Calculated properties

Formula, Symmetry, Case, Functional, Remark, Energy measured from that of the R3m ordering with an unlike-pair fraction of 29% [meV atom⁻¹]
In₄Al₃Sb₇, "R3m, no. 160", R3m atomic arrangement with 14% mixed pairs, DFT (LDA), doubtful: it includes the strain energy of another functional's geometry, 0.923